Compound & Space group & System & Method & Remark & Result \\
\hline
amorphous Hf2Si2O5N2 & - & interstitial Cl, mean over sites & HSE06 hybrid DFT & this method missed its lab check in oxides; a learned potential made the glass & vertical trap level above the valence band edge for q = 0 → -1 2.67 eV; 0 → -1 charge transition level below the conduction band bottom, atoms fixed in the relaxed structure of charge state 0 1.68 eV \\
Mg$_{3}$FeSi$_{2}$O$_{8}$ & No. 26 & - & r2SCAN+U and HSE06 & - & ε$_{s}$ 7.3 \\